Calculated properties

r2SCAN+U run on TaV3O8 (No. 5) finished: shear modulus μ = 104 GPa, modulus of elasticity = 270 GPa
r²SCAN run on magnesium wolframate (MgWO4) (No. 12) finished: shear modulus μ = 28 GPa, modulus of elasticity = 76 GPa
r²SCAN run on CrFe2CoP2 (No. 26) finished: shear modulus μ = 98.2 GPa, modulus of elasticity = 242 GPa, Poisson's ratio = 0.23, density ρ = 6.94 g cm⁻³, incompressibility K = 151 GPa, universal anisotropy index A^U = 0.14
r²SCAN run on KTmS2 (No. 166) finished: shear modulus μ = 32.9 GPa, modulus of elasticity = 80.9 GPa, Poisson's ratio = 0.23, density ρ = 4.52 g cm⁻³, incompressibility K = 49.6 GPa, universal anisotropy index A^U = 0.46
r²SCAN run on Ir2TiIn (P4/mmm) finished: shear modulus μ = 81.6 GPa, modulus of elasticity = 216 GPa, Poisson's ratio = 0.33, density ρ = 14.3 g cm⁻³, incompressibility K = 206 GPa, universal anisotropy index A^U = 0.35
r²SCAN run on SrRhH5 (No. 57) finished: shear modulus μ = 31.5 GPa, modulus of elasticity = 79.3 GPa, Poisson's ratio = 0.26, density ρ = 4.60 g cm⁻³, incompressibility K = 55.0 GPa, universal anisotropy index A^U = 0.12
r²SCAN run on Ba3ZrIr2O9 (No. 194) finished: shear modulus μ = 73 GPa, modulus of elasticity = 188 GPa
r²SCAN run on Mo3Fe3CH2 (No. 227) finished: shear modulus μ = 104 GPa, modulus of elasticity = 270 GPa
r²SCAN run on NiGaCr4S8 (F-43m) finished: shear modulus μ = 49.5 GPa, modulus of elasticity = 126 GPa, Poisson's ratio = 0.27, density ρ = 4.07 g cm⁻³, incompressibility K = 93.4 GPa, universal anisotropy index A^U = 0.01
r²SCAN run on Bi2MoO6 (No. 29) finished: shear modulus μ = 45.8 GPa, modulus of elasticity = 103 GPa, Poisson's ratio = 0.12, density ρ = 8.07 g cm⁻³, incompressibility K = 45.0 GPa, universal anisotropy index A^U = 0.59 [measured: density 8.28 g/cm³ (koechlinite, X-ray density)]
r²SCAN run on AuBe5-type GdCu5 finished: shear modulus μ = 35.5 GPa, modulus of elasticity = 97.0 GPa, Poisson's ratio = 0.37, density ρ = 9.19 g cm⁻³, incompressibility K = 120 GPa, universal anisotropy index A^U = 0.02
r²SCAN run on Ta4Nb3Pd (No. 123) finished: shear modulus μ = 53.6 GPa, modulus of elasticity = 147 GPa, Poisson's ratio = 0.38, density ρ = 13.1 g cm⁻³, incompressibility K = 197 GPa, universal anisotropy index A^U = 0.06